When La2Pt9Zn intermetallic (Cmmm, no. 65) is calculated with DFT (r2SCAN), the mean interband ε2 from 800 to 2500 nm is 48. When Ba2AlV2F11 (P32) is calculated with hybrid DFT (HSE06), the theoretical least direct gap is 3.91 eV. We ran DFT (r2SCAN) on RhCu4Zn5 intermetallic (P4/mmm, no. 123) and found that its interband ε2 (3 eV) is 6.9 and its interband ε2 (5 eV) is 6.9. We ran DFT (r2SCAN) on the calcium nickel silicide Ca2Ni3Si5 (Ibam, no. 72) and found that its volume is 15 Å³ per atom. When MnCoCuGa intermetallic (F-43m, no. 216) is calculated with r2SCAN+SOC, the spin magnetisation is 1.24 T. We ran HISS on Al4AsP2Sb (Pmm2, no. 25) and found that its longitudinal speed of sound in a polycrystal is 6.583 km/s, its transverse speed of sound in a polycrystal is 3.773 km/s and its elastic Debye temperature is 439.8 K. When fluorine incorporated on the oxygen sublattice in O'-form phosphorus pentoxide (site 4c at 0.14 0.25 0.66) is calculated with hybrid DFT (HSE06), the transition level above valence band (+1/-1) is 4.55 eV and the transition level below conduction band (+1/-1) is 2.88 eV. When the lanthanum manganese gallium oxide La2MnGaO6 (P21/c, no. 14) (at 600 K) is calculated with r2SCAN+U, the lattice thermal conductivity (a) is 2.7 W/(m K), the lattice thermal conductivity (b) is 2.4 W/(m K) and the lattice thermal conductivity (c) is 2.5 W/(m K).